Calculated properties

| crystal | space group | case | functional | remark | DMFT magnetic-ion character of the band-edge states (lesser of the two edge values, 0 if there is no gap or a broad band defines it) [%] | electronic heat capacity coefficient by DMFT [mJ/(mol K²)] |
|---|---|---|---|---|---|---|
| TaTi₅C₆ | C2/m, #12 | - | PBEsol+DMFT at 600 K with a fixed double counting | - | 0.00 | 6 |
| TiAsTe | Immm | - | PBEsol+DMFT at 600 K with a fixed double counting | - | 0.00 | 0.924 |
| CoHfGe₂ | Pbam, #55 | double counting: fixed, bands: r2scan, kelvin: 600 | r²SCAN+DMFT at 600 K with a fixed double counting | - | 0.00 | 8.96 |
| Fe₃CrV₂Si₂ | Pn-3m, #224 | double counting: fixed, bands: pbesol, kelvin: 600 | PBEsol+DMFT at 600 K with a fixed double counting | - | 0.00 | 12.0 |
| Ni2Pd13 | P-1 | - | PBEsol+DMFT at 600 K with a fixed double counting | - | 0.00 | 118.0 |
| Cu₃Ni₂ | P-3m1, #164 | double counting: fixed, bands: r2scan, kelvin: 600 | r²SCAN+DMFT at 600 K with a fixed double counting | - | 0.00 | 12.0 |
| V₂Ba₂O₅ | P4/mmm, #123 | - | PBEsol+DMFT at 600 K | - | 0.00 | 47.7 |
| ZnTi₃N | Cmcm, #63 | - | PBEsol+DMFT at 600 K with a fixed double counting | - | 0.00 | 11.0 |
| Fe3Al8 | C2/c | - | r²SCAN+DMFT at 600 K with a fixed double counting | - | 0.00 | 8 |
| NiZr₂Hf | Cmcm, #63 | - | PBEsol+DMFT at 600 K with a fixed double counting | - | 0.00 | 11.36 |
| τ7-Al₃Fe₂Si₃ | - | - | r²SCAN+DMFT at 600 K with a fixed double counting | - | 0.00 | 5.44 |
| NbZr₂C₃ | Immm, #71 | - | PBEsol+DMFT at 600 K with a fixed double counting | - | 0.00 | 3.96 |
| Mo₂NbTi₂ | R-3m, #166 | - | PBEsol+DMFT at 600 K with a fixed double counting | - | 0.00 | 17.60 |
| SnV₂Sc₂Ge | I4mm, #107 | double counting: fixed, bands: pbesol, kelvin: 600 | PBEsol+DMFT at 600 K with a fixed double counting | - | 0.00 | 23.4 |
| NbScSi | P4/nmm, #129 | - | r²SCAN+DMFT at 600 K with a fixed double counting | - | 0.00 | 8.55 |
| Zn₄CoNd | P-6m2, #187 | - | r²SCAN+DMFT at 600 K with a fixed double counting | 4f levels left out | 0.00 | 12.36 |